DFT results

Calculations on LaPdZnSi2 [I-4m2, #119] with r²SCAN yield an electrons per atom (filled shells, Zn 3d) of 9.9, a band centre from the Fermi level (filled shells, Zn 3d) of -7.79 eV, an electrons per atom (filled shells, Si 3p) of 3.1 and a band centre from the Fermi level (filled shells, Si 3p) of -3.33 eV.

With rVV10, we obtain for Sn2SSeTe2 [P3m1] a lowest optical phonon at the zone centre (negative if imaginary) of 21.18 cm⁻¹.

With r²SCAN+rVV10, we obtain for MgScAlO4(100) surface [C2/m, #12] a surface semilocal ionisation energy of 7.04 eV and a surface semilocal electron affinity of 2.00 eV.

With GGA-PBEsol, we obtain for Nb4B2SnTe [P-6m2, #187] a lowest optical phonon at the zone centre (negative if imaginary) of 88.94 cm⁻¹.